{"compound": "Ti3Ac2Tl2O10", "space_group": "I4/mmm", "method": "r²SCAN+rVV10", "volume of the unit cell [Å³]": 474.6, "number of atoms in the cell": 34}
{"compound": "MoLi4O5", "space_group": "P-1", "method": "DFT (r2SCAN)", "volume of the unit cell (20 atoms) [Å³]": 175.8}
{"compound": "SnHfS2Se2", "space_group": "Pm", "method": "r²SCAN+rVV10", "volume of the unit cell (6 atoms) [Å³]": 147.4}
{"compound": "VNb2S6", "space_group": "Cm", "method": "rVV10", "volume of the unit cell (Z = 2) [Å³]": 350.2, "volume per atom [Å³]": 19.45}